Computed values

r2SCAN+U gives MnCrBr6 in Fdd2 a unit cell volume (64 atoms) of 1826 Å³.
DFT-PBEsol gives PdBa2PH in P21/m, no. 11 a cell volume V (Z = 2) of 248.2 Å³ and a volume per atom of 24.82 Å³.
DFT-PBE predicts that CoRuSi2 in P4/mmm, no. 123 has a unit cell volume (Z = 1) of 46.96 Å³ and a volume per atom of 11.74 Å³.
r2SCAN+rVV10 predicts that Au5MoP4 in P21/m, no. 11 has a unit cell volume (Z = 4) of 737.6 Å³ and a volume per atom of 18.44 Å³.
PET-OMat-S (machine-learned potential) predicts that Al4AgAu in Cccm, no. 66 has a unit cell volume of 426.8 Å³ and a number of atoms in the cell of 24.
SevenNet-0 (machine-learned potential) predicts that Ge2N2O in Cc has a conventional cell volume (20 atoms) of 274.8 Å³.
r2SCAN+rVV10 predicts that AlPS4 in P-1, no. 2 has a conventional cell volume (12 atoms) of 263.5 Å³.
r2SCAN+U gives perovskite CrSmO3 a volume of the unit cell of 226.4 Å³ and a number of formula units Z of 4.
r2SCAN+rVV10 gives AuTlS in Pnma, no. 62 a volume of the conventional unit cell of 303.0 Å³ and a number of formula units Z of 4.
DFT-PBEsol gives SnBeSb2 in I-42d, no. 122 a conventional cell volume (16 atoms) of 442.4 Å³ and a volume per atom of 27.65 Å³.
DFT-r2SCAN predicts that In2Sb4O8BrCl in I4/mmm, no. 139 has a unit cell volume of 495.2 Å³, a number of atoms in the cell of 32 and a volume per atom of 15.47 Å³.
DFT-PBE gives InSn3 in I4/mmm a unit cell volume (Z = 2) of 223.0 Å³.
DFT-r2SCAN gives FeMoNb4B2 in I4/mcm, no. 140 a conventional cell volume (Z = 4) of 442.6 Å³.
SevenNet-l3i5 (machine-learned potential) predicts that CrNb5 in Cmmm, no. 65 has a conventional cell volume of 209.8 Å³, a number of formula units Z of 2 and a volume per atom of 17.48 Å³.
EAM (force field) predicts that NiAg2Cu4 in I4mm (remark: doubtful: it relaxed to a cell whose proportions differ from the given one's by over 8%) has a unit-cell volume (Z = 2) of 190.9 Å³.
PET-OMAD-S (machine-learned potential) predicts that YCaSi2 in Amm2, no. 38 has a cell volume V (Z = 2) of 173.9 Å³.
r2SCAN+rVV10 predicts that Pb2K2Te3 in C2/c, no. 15 has a unit cell volume of 1085 Å³ and a number of atoms in the cell of 28.
MACE-MPA-0 (machine-learned potential) predicts that Ca2SnGeSe4 in P2/m has a unit-cell volume of 212.1 Å³ and a number of atoms in the cell of 8.
r2SCAN+rVV10 gives Pt3Te4 in R3m a conventional cell volume (hexagonal axes, 21 atoms) of 516.4 Å³.
r2SCAN+rVV10 predicts that Al3Mo4Y2B6 in R-3m, no. 166 has a unit cell volume (hexagonal axes, Z = 3) of 579.6 Å³.
DFT-PBE predicts that Si3Ge3P8 in Pm, no. 6 has a volume of the unit cell of 308.5 Å³ and a number of formula units Z of 1.
DFT-r2SCAN gives Heusler ScPd2Al in Fm-3m a volume of the conventional unit cell (Z = 4) of 255.2 Å³.
DFT-r2SCAN predicts that stannite-type SnZnAg2S4 has a conventional cell volume (Z = 2) of 366.6 Å³.
r2SCAN+rVV10 predicts that TaLi2O3 in Immm, no. 71 has a cell volume (Z = 2) of 108.1 Å³.
BEEF-vdW gives SnZrScC in P-6m2, no. 187 a unit cell volume of 146.5 Å³ and a number of atoms in the cell of 8.
MS-PBEl gives TiHf3C3N in Amm2, no. 38 a unit-cell volume (16 atoms) of 187.2 Å³.
DFT-PBEsol predicts that CaY2O4 in Fd-3m has a volume of the conventional unit cell of 868.6 Å³ and a number of atoms in the cell of 56.
vdW-DF3-opt1 predicts that BiMgCaCl in R-3m, no. 166 has a cell volume V (hexagonal axes, Z = 6) of 659.1 Å³.
rVV10 predicts that rhombohedral graphite (C) in R-3m, no. 166 has a cell volume (hexagonal axes, 6 atoms) of 53.27 Å³.
DFT-HSE06 predicts that Ni2HfLa in Amm2, no. 38 has a cell volume (Z = 2) of 153.0 Å³ and a volume per atom of 19.13 Å³.
r2SCAN+U gives Mn4W2O9 in Cc a unit cell volume of 693.0 Å³ and a number of formula units Z of 4.
DFT-r2SCAN gives TiB3O6 in P63cm a unit cell volume of 710.4 Å³ and a number of formula units Z of 6.